{"formula": "ordered Sn0.3125Ge0.375Si0.3125", "sg": "P3m1", "case": "neutral germanium vacancy (site 1 of 6), 64-atom cell, μ_i = μ_i(pure element)", "xc": "HSE", "remark": "doubtful: it includes the strain energy of another functional's geometry", "formation energy [eV]": 3.60}
{"formula": "Cd2TeS", "sg": "I-42d", "case": "electrons", "xc": "r2SCAN+SOC", "Seebeck coefficient at 600 K (doping 1e+18 per cm³) [μV/K]": -314, "Seebeck coefficient at 600 K (doping 1e+19 per cm³) [μV/K]": -140, "Seebeck coefficient at 600 K (doping 1e+20 per cm³) [μV/K]": -44}
{"formula": "Hf4N3", "sg": "R3m", "case": "interstitial bromine", "xc": "r²SCAN", "volume that one added Br atom takes up [Å³]": 17.1, "change of the cell's net moment with one Br atom added [μB]": -8.13}
{"formula": "K3Sn5Cl3F10", "sg": "Cmcm", "xc": "r2SCAN+rVV10", "hole mass (along c) [m_e]": 1.6, "hole mass (along a) [m_e]": 4.3}
{"formula": "Zn4SeTe2S", "sg": "Cm", "case": "under uniaxial strain of -0.8% in the [001] direction", "xc": "MACE-MPA-0 (machine-learned potential)", "energy relative to the unstrained cell [meV/atom]": 0.298, "uniaxial stress, positive in tension [GPa]": -0.456}
{"formula": "Ca2NiN2", "sg": "I4/mmm", "case": "at 600 K", "xc": "r²SCAN", "median free path (heat carriers) [nm]": 15, "median speed (heat carriers) [km/s]": 3.3, "median lifetime (heat carriers) [ps]": 4.2}
{"formula": "LaPt2As2", "sg": "I4/mmm", "xc": "r²SCAN", "permittivity at 633 nm (ε1)": -2.3, "permittivity at 633 nm (ε2)": 12}
{"formula": "zinc-blende Si0.5Ge0.5", "case": "germanium divacancy, compositionally ordered alloy", "xc": "HSE", "remark": "v_Ge–v_Ge(0) can rearrange into a lower defect; v_Ge(0) can rearrange into a lower defect", "binding energy (positive if they attract) (v_Ge(0) + v_Ge(0) → v_Ge–v_Ge(0)) [eV]": 1.60}